{"compound": "silver copper fluoride (AgCuF6)", "space_group": "R-3, No. 148", "system": "T = 600 K", "method": "r²SCAN", "frequency below which heat is carried (50%) [cm-1]": 61, "frequency below which heat is carried (90%) [cm-1]": 182}
{"compound": "cesium yttrium cadmium selenide (CsYCdSe3)", "space_group": "Cmcm, No. 63", "system": "T = 600 K", "method": "r2SCAN+rVV10", "frequency below which heat is carried (50%) [cm-1]": 41, "frequency below which heat is carried (90%) [cm-1]": 139}
{"compound": "nickel aluminum oxide", "space_group": "P4_122, No. 91", "system": "T = 600 K", "method": "r2SCAN+U", "frequency below which heat is carried (50%) [cm-1]": 93, "frequency below which heat is carried (90%) [cm-1]": 173}
{"compound": "SmMnSbO", "space_group": "P4/nmm", "system": "at 300 K", "method": "r²SCAN", "frequency below which heat is carried (50%) [cm-1]": 53, "frequency below which heat is carried (90%) [cm-1]": 204}
{"compound": "La3CrWO6S3", "space_group": "P6_3/m, No. 176", "system": "T = 300 K", "method": "r²SCAN", "frequency below which heat is carried (50%) [cm-1]": 53, "frequency below which heat is carried (90%) [cm-1]": 218}
{"compound": "Ba2Sb2O7", "space_group": "Imma, No. 74", "system": "T = 600 K", "method": "r²SCAN", "frequency below which heat is carried (50%) [cm-1]": 72, "frequency below which heat is carried (90%) [cm-1]": 328}
{"compound": "lithium uranium niobium oxide (LiUNbO6)", "space_group": "P2_1/c, No. 14", "system": "T = 300 K", "method": "r²SCAN", "frequency below which heat is carried (50%) [cm-1]": 57, "frequency below which heat is carried (90%) [cm-1]": 271}
{"compound": "Al4SiO8", "space_group": "C2/m, No. 12", "system": "T = 300 K", "method": "r²SCAN", "frequency below which heat is carried (50%) [cm-1]": 141, "frequency below which heat is carried (90%) [cm-1]": 329}
{"compound": "Y3ONS2", "space_group": "C2/m", "system": "at 300 K", "method": "r²SCAN", "frequency below which heat is carried (50%) [cm-1]": 66, "frequency below which heat is carried (90%) [cm-1]": 157}
{"compound": "monoclinic gadolinium tungstate", "system": "T = 300 K", "method": "r²SCAN", "frequency below which heat is carried (50%) [cm-1]": 39, "frequency below which heat is carried (90%) [cm-1]": 244}
{"compound": "gold indium oxide (AuInO2)", "space_group": "R-3m, No. 166", "system": "T = 300 K", "method": "r²SCAN", "frequency below which heat is carried (50%) [cm-1]": 70, "frequency below which heat is carried (90%) [cm-1]": 161}
{"compound": "yttrium nickel titanium oxide (Y2NiTiO6)", "space_group": "P2_1/c, No. 14", "system": "T = 600 K", "method": "r2SCAN+U", "frequency below which heat is carried (50%) [cm-1]": 64, "frequency below which heat is carried (90%) [cm-1]": 219}